* Ti(0001) on Sc₂Si₂O₇(110) (thortveitite type): r2SCAN+rVV10 with HSE06 band edges Schottky barrier to the conduction band 1.27 eV
* I4₁/amd WB(001) on top of Fm3̄m AgBr(100): r2SCAN+rVV10 with HSE06 band edges (remark: this method failed a lab check: a barrier's change between two metals on one substrate) Schottky barrier to the conduction band 0.87 eV, Schottky barrier to the valence band 1.07 eV
* HfTe₂ contact to monolayer GaS: r2SCAN+rVV10 with HSE06 band edges (remark: this method failed a lab check: a barrier's change between two contacts, against spectra) Schottky barrier to the conduction band 1.267 eV, Schottky barrier to the valence band 2.007 eV
* Cu(111) on Ta₂O₅(111) (B-type pentoxide type): r2SCAN+rVV10 with HSE06 band edges Schottky barrier to the conduction band 0.97 eV
* P6₃/mmc Ta₄AlC₃(0001) on top of R3̄m B₆P(011̄2): r2SCAN+rVV10 with HSE06 band edges (remark: this method failed a lab check: a barrier's change between two metals on one substrate) Schottky barrier to the conduction band 1.03 eV, Schottky barrier to the valence band 2.17 eV
* Cu/Si(100) stack: r2SCAN with HSE06 band edges Schottky barrier to the conduction band 0.502 eV, Schottky barrier to the valence band 0.617 eV [experimental value: Cu on Si: Schottky barrier for electrons 0.62 eV (n-type, about 0.5 ohm cm, photoemission), Schottky barrier for holes 0.46 eV (p-type, etched surface)]
* P63/mmc Cr2AlC(0001) on Cmcm La3TaO7(110): r2SCAN+rVV10 with HSE06 band edges (remark: this method failed a lab check: a barrier's change between two metals on one substrate) Schottky barrier to the conduction band 2.10 eV, Schottky barrier to the valence band 2.82 eV
* Pt₃Ga/4H-SiC(0001) stack: r2SCAN with HSE06 band edges (remark: this method failed its lab check) Schottky barrier to the conduction band 1.96 eV, Schottky barrier to the valence band 1.18 eV
* P6₃/mmc Zr(101̄0) on top of C2/m ZnV₂O₆(001): r2SCAN+rVV10 with HSE06 band edges (remark: this method failed a lab check: a barrier's change between two metals on one substrate) Schottky barrier to the conduction band 0.469 eV, Schottky barrier to the valence band 3.11 eV
* NiSi₂/Si(100) stack, with Ge segregated at the interface: r2SCAN with HSE06 band edges (remark: this method failed its lab check) Schottky barrier to the conduction band 0.25 eV, Schottky barrier to the valence band 0.87 eV
* Rh(111) on HfO2(−111) (baddeleyite structure): r2SCAN+rVV10 with HSE06 band edges Schottky barrier to the conduction band 2.35 eV
* P6̄m2 WC(101̄0) on top of P4/nmm BaHI(001): r2SCAN+rVV10 with HSE06 band edges (remark: this method failed a lab check: a barrier's change between two metals on one substrate) Schottky barrier to the conduction band 2.48 eV, Schottky barrier to the valence band 1.02 eV
* Pm3̄m ScAl₃(110) on top of P4̄m2 AlInAs₂(112) [zincblende (110)]: r2SCAN+rVV10 with HSE06 band edges (remark: this method failed a lab check: a barrier's change between two metals on one substrate) Schottky barrier to the conduction band 0.784 eV, Schottky barrier to the valence band 0.614 eV
* ErPt₂/Si(111) stack: r2SCAN with HSE06 band edges (remark: this method failed its lab check; 4f levels left out) Schottky barrier to the conduction band 0.63 eV, Schottky barrier to the valence band 0.49 eV
* Pm3̄m LaZn(110) on top of I4̄2d AgGaSe₂(101): r2SCAN+rVV10 with HSE06 band edges (remark: this method failed a lab check: a barrier's change between two metals on one substrate) Schottky barrier to the conduction band -0.0233 eV, Schottky barrier to the valence band 1.41 eV
* Fm-3m Pt(111) on P63/mmc LaSeF(0001): r2SCAN+rVV10 with HSE06 band edges (remark: this method failed a lab check: a barrier's change between two metals on one substrate) Schottky barrier to the conduction band 0.730 eV, Schottky barrier to the valence band 1.72 eV
* TiNi₂Ga/SiGe(100) stack: r2SCAN with HSE06 band edges (remark: this method failed its lab check) Schottky barrier to the conduction band 0.48 eV, Schottky barrier to the valence band 0.56 eV
* Pnma Co₂Si(100) on top of I4̄2m NiSi₃P₄(100): r2SCAN+rVV10 with HSE06 band edges (remark: this method failed a lab check: a barrier's change between two metals on one substrate) Schottky barrier to the conduction band 0.35 eV, Schottky barrier to the valence band 0.57 eV
* Fm3̄m Pt(100) on top of P4/nmm SnO(001): r2SCAN+rVV10 with HSE06 band edges (remark: this method failed a lab check: a barrier's change between two metals on one substrate) Schottky barrier to the conduction band 0.19 eV, Schottky barrier to the valence band 0.05 eV
* C2/m CuAl(001) on top of P4/nmm PrOI(001): r2SCAN+rVV10 with HSE06 band edges (remark: this method failed a lab check: a barrier's change between two metals on one substrate; 4f levels left out) Schottky barrier to the conduction band 1.26 eV, Schottky barrier to the valence band 3.06 eV
* Fm3̄m LaS(100) on top of C2/c Ba₂ZnO₃(001): r2SCAN+rVV10 with HSE06 band edges (remark: this method failed a lab check: a barrier's change between two metals on one substrate) Schottky barrier to the conduction band 0.357 eV, Schottky barrier to the valence band 4.11 eV
* Hf₅Si₃/Si(100) stack, with Bi segregated at the interface: r2SCAN with HSE06 band edges (remark: this method failed its lab check) Schottky barrier to the conduction band 0.30 eV, Schottky barrier to the valence band 0.82 eV
* Ta₃Au/AlN(101̄0) stack: r2SCAN with HSE06 band edges (remark: this method failed its lab check) Schottky barrier to the conduction band 2.75 eV, Schottky barrier to the valence band 2.85 eV
* Si(001)/ScSi(010) heterointerface with Ge atoms occupying Si sites, areal density 1.69 × 10¹⁴ cm⁻²: HSE (remark: the Fermi level reaches a band edge; an idealized interface; the same calculation in r2SCAN failed its lab check) electron Schottky barrier height -0.01 eV, valence-band Schottky barrier 1.16 eV
* Fm3̄m Rh(111) on top of P3̄m1 Ge₂Sb₂Te₅(0001): r2SCAN+rVV10 with HSE06 band edges (remark: this method failed a lab check: a barrier's change between two metals on one substrate) Schottky barrier to the conduction band 0.10 eV, Schottky barrier to the valence band 0.23 eV
* Au(001) on AlF₃(101̄0) (rhombohedral trifluoride type): r2SCAN+rVV10 with HSE06 band edges Schottky barrier to the conduction band 2.68 eV
* BaSi/Si(100) stack, with Al segregated at the interface: r2SCAN with HSE06 band edges (remark: this method failed its lab check) Schottky barrier to the conduction band 0.67 eV, Schottky barrier to the valence band 0.45 eV
* P6₃/mmc Co(0001) on top of Fm3̄m LaP(100): r2SCAN+rVV10 with HSE06 band edges (remark: this method failed a lab check: a barrier's change between two metals on one substrate) Schottky barrier to the conduction band -0.405 eV, Schottky barrier to the valence band 0.479 eV